DFT results

ZrTiGe [P6̄2m] by TM (remark: doubtful: it includes the strain energy of another functional's geometry) => energy of formation -0.9 eV per atom
MgNbGe [P4/nmm] by DFT (r2SCAN) => states at the Fermi level per eV per atom of its element (Nb 4d) 0.67, states at the Fermi level per eV per atom of its element (Ge 4s) 0.026, states at the Fermi level per eV per atom of its element (Ge 4p) 0.34
YCu₄In [F4̄3m], neutral V_Y defect, Y-rich by DFT (r2SCAN) => unrelaxed formation energy 3.28 eV, change of net moment 0.0 μB
Ba8Sr3CaW4O24 [P-1] by DFT (r2SCAN) => field gradient Vzz (Ca) 0.67 ×10²¹ V/m², field gradient's asymmetry (Ca) 0.48, quadrupole coupling size (Ca) 0.656 MHz, highest NQR line (Ca) 0.137 MHz
Ba2BiCmO6 [P21/c], at 300 K by DFT (r2SCAN) => lattice thermal conductivity 1.6 W/(m K), isotopically pure lattice thermal conductivity 1.6 W/(m K), lattice thermal conductivity in 100 nm grains 1.4 W/(m K), lattice thermal diffusivity 0.72 mm²/s, isochoric heat capacity 2.17 MJ/(m³ K), heat capacity weighted anharmonic linewidth percent of frequency 4.4
ordered Ag₂In₂.₅Ga₀.₅ [C2/m] by DFT (r2SCAN) => interband ε2 (3 eV) 6.7, interband ε2 (5 eV) 2.2
TaV₂MoO₆ [R3] by DFT (r2SCAN) => mean spins with what they induce (Mo) 2.39 μB
YB₂(101̄1) on top of LaCd(111) by r²SCAN+rVV10 => work of separation 2.19 J/m², shortest distance across 2.45 Å, contact potential -0.262 eV
MnIrPt₂ [P4/mmm] by DFT (r2SCAN) (remark: not the ground state) => volume 15 Å³ per atom
C22H28I2N4Ni [P-1] by r²SCAN+rVV10 => energy above hull 143 meV/atom, cohesive energy 4.69 eV/atom, density 1.90 g/cm³, formation energy with spin-orbit coupling -0.092 eV/atom
PdAu2Ga6 [Immm] by DFT (r2SCAN) => interband ε2 (3 eV) 14, interband ε2 (5 eV) 3.8
Y₂Ti₃MnAl₄C₂ [Fmmm] by DFT-PBEsol (remark: not the ground state; without LO-TO splitting) => top optical phonon 668 cm⁻¹
Sr1.5Ca0.5SiO4 [P21/c], random alloy by DFT (r2SCAN) => volume 14 Å³ per atom
BaAg₂CuV₂O₈(0 0 1) surface [P1̄], half a layer of Cu termination above O, O, Ag, O, V, O and Ba, from the bulk band edges by DFT (r2SCAN) => surface ionization energy 5.9 eV
Eu₃GeO [Imma] by DFT (r2SCAN) => density 7.63 g/cm³, energy above competing phases -19 meV/atom, cohesive energy 4.30 eV/atom, states at Fermi level 0.26 per eV per atom
SrAl₄O₇ [C2/c], Alᵢ defect, in the growth that favours it most by r²SCAN with HSE06 band edges (remark: further charges may be stable) => formation energy with Fermi level in mid gap 0.81 eV
PbSi₄C [Imm2], -3.6% uniaxial strain along [010], other dimensions held by mBEEF (remark: doubtful) => energy relative to the unstrained cell 15.04 meV/atom
BaMg₃Cu [Pm3̄m] by DFT (r2SCAN) => permittivity at 633 nm (ε1) -0.55, permittivity at 633 nm (ε2) 23
Ba₂CdAl₂O₆ [C2/m] by BEEF-vdW => energy of formation -2.5 eV per atom
La8PbBi5 [I-4] by r²SCAN+rVV10 => density 8.17 g/cm³, energy above competing phases 15 meV/atom, cohesive energy 4.61 eV/atom, states at Fermi level 0.64 per eV per atom
Ag₂GeTe₂Se [Cmc2₁] by HSE06 + spin-orbit coupling => undoped Seebeck coefficient with scattering by density of states (300 K) -843 μV/K, undoped Seebeck coefficient with scattering by density of states (600 K) -398 μV/K, undoped Seebeck coefficient with scattering by density of states (900 K) -266 μV/K
Ba₂CdCl₆ [P2₁/c] by r²SCAN+U ΔSCF, scaled to measurement => estimated energy of Ce³⁺'s lowest 4f-5d absorption 3.97 eV
ordered Ta₀.₈Nb₀.₂Mn [P4/mmm] by DFT (r2SCAN) => shear modulus 125 GPa, Young's modulus 320 GPa, Poisson ratio 0.29, density 12.8 g/cm³, hydrostatic bulk modulus 250 GPa, universal anisotropy index 0.54
V₅Al₂C₃ [R3̄m], neutral Vac_Al defect, 40-atom cell by DFT (r2SCAN) => mean outward shift of the defect site's first shell of neighbours -0.006 Å, largest shift of a host atom 0.072 Å
MnAu5Zn6 [Immm] by DFT (r2SCAN) (remark: metallic, and in good metals electrons carry most of the heat) => bulk over shear modulus 4.36, longitudinal sound speed 3.54 km/s, transverse sound speed 1.48 km/s, mean sound speed 1.68 km/s, Debye temperature 200 K, minimum lattice thermal conductivity 0.58 W/(m K)
CsZr2Cl7 [P21/m] by r²SCAN+rVV10 => cohesive energy 4.41 eV/atom, density 3.41 g/cm³
Mn₃CoSn₈ [P422] by optB86b-vdW => density of states within about 0.4 eV of the Fermi level 0.746 states/eV per atom, spin polarisation near the Fermi level -12.30 %, largest spin moment on one atom 3.320 μB
In₂Ga₂Al₃As₇ [R3m] by DFT (r2SCAN) => lowest optical phonon at the zone centre (negative if imaginary) 32.72 cm⁻¹, mean lattice thermal conductivity at 300 K 19.62 W/(m K), lattice thermal conductivity across the c axis at 300 K 24.22 W/(m K), mean lattice thermal conductivity at 300 K with a single isotope of each element 19.74 W/(m K)
Fe₂PtNiN [P4/mmm] by rVV10 => volume 12 Å³ per atom
NaIn₂MoF₈ [C2/m] by r²SCAN+U => field gradient Vzz (Na) 0.91 ×10²¹ V/m², field gradient's asymmetry (Na) 0.54, quadrupole coupling size (Na) 2.30 MHz, highest NQR line (Na) 1.21 MHz, field gradient Vzz (In) -20.2 ×10²¹ V/m², field gradient's asymmetry (In) 0.16
UAuSb₂ [P4/nmm] by DFT-PBEsol => volume 23 Å³ per atom
Ba₂MgAu₃As₄ [P4̄m2] by DFT (r2SCAN) => volume 23 Å³ per atom